Computed values

| formula | space group | method | remark | maximum local magnetic moment [μ_B] | saturation magnetic polarisation J$_s$ [T] | energy advantage of parallel spin alignment over the best alternative arrangement [meV per magnetic atom] |
|---|---|---|---|---|---|---|
| HoCoB5O10 | P21/c | r²SCAN+U | 4f moments left out; the magnetic order is undecided | 2.62 | 0.23 | 0.0 |